{"formula": "Zr₂Zn₃Ga", "sg": "Pmm2", "xc": "r²SCAN", "unit cell volume (6 atoms) [Å³]": 102.2}